Calculated properties

monoclinic Cd<sub>2</sub>Mg<sub>2</sub>TeSe<sub>3</sub> (space group #8)
functional: WC
remark: doubtful: it includes the strain energy of another functional's geometry
energy difference ΔE with respect to the C2 ordered configuration: 1.096 meV/atom